{"formula": "orthorhombic CaPdGe2", "sg": "Cmcm, #63", "xc": "r²SCAN", "energy above the ground-state hull [meV per atom]": 34, "E_coh [eV/atom]": 4.13, "N(EF) [per eV per atom]": 0.36, "bare Sommerfeld coefficient [mJ/(mol K²)]": 3.36, "volumetric mass density [g/cc]": 6.01}
{"formula": "monoclinic BaBi2", "sg": "P21/m, #11", "xc": "r2SCAN+rVV10", "energy above the ground-state hull [meV per atom]": 0.0, "E_coh [eV/atom]": 3.26, "N(EF) [per eV per atom]": 0.12, "bare Sommerfeld coefficient [mJ/(mol K²)]": 0.84, "volumetric mass density [g/cc]": 8.22, "DFT+SOC formation energy [eV/atom]": -0.823}